Calculations on the chromium rhodium oxide CrRh$_2$O$_6$ (space group P4$_2$/mnm, no. 136) with DFT-r2SCAN yield a mean spins within spheres (Cr) of 1.76 μB.

Calculations on the scandium carbide Sc$_2$C (space group P-31m, no. 162) with DFT-r2SCAN yield a mean spins within spheres (Sc) of 0.03 μB.